First-principles data

V4GeS8 (F-43m) by PET-OMat-S (machine-learned potential) → unit cell volume 910.5 Å³, number of formula units Z 4
Zr2CuAu3 (P4mm) by MACE-MPA-0 (machine-learned potential) → unit cell volume 110.4 Å³, number of formula units Z 1
indium monotelluride (InTe) (No. 2) by r²SCAN+D3(BJ) → unit cell volume 129.8 Å³, number of atoms in the cell 4
ZnIn2Te4 (I-4) by rVV10 → unit cell volume 489.9 Å³, number of atoms in the cell 14
SnSiO4 (P-3m1) by r²SCAN → unit cell volume 261.8 Å³, number of formula units Z 2, volume per atom 21.82 Å³
Nb2LiNaO6 (No. 146) by PBEsol → unit cell volume (hexagonal axes, 30 atoms) 340.2 Å³, volume per atom 11.34 Å³
Zn3Pd4Mn (No. 47) by PBEsol → unit cell volume (8 atoms) 110.9 Å³
PtPdPo2 (No. 164) by PBE → unit cell volume 96.28 Å³, number of formula units Z 1, volume per atom 24.07 Å³
silver(I) selenide (Ag2Se) (No. 139) by PBEsol → unit cell volume (6 atoms) 124.4 Å³
CsCl-type CdSc by PBE → unit cell volume 44.56 Å³, number of formula units Z 1, volume per atom 22.28 Å³
Cu2CdCl4 (P-42m) by r²SCAN → unit cell volume (7 atoms) 163.7 Å³
In2ZnMg (No. 166) by PBEsol → unit cell volume (hexagonal axes) 258.4 Å³, number of formula units Z 3
WVGe2Si2 (No. 123) by PBEsol → unit cell volume (6 atoms) 82.88 Å³
Sn3Mg4O10 (No. 2) by r²SCAN → unit cell volume 568.1 Å³, number of formula units Z 3, volume per atom 11.14 Å³
Ga5Pd2Sc4 (No. 10) by r²SCAN → unit cell volume (Z = 1) 199.3 Å³
BeCdSSe (No. 115) by r²SCAN → unit cell volume 166.9 Å³, number of formula units Z 2, volume per atom 20.86 Å³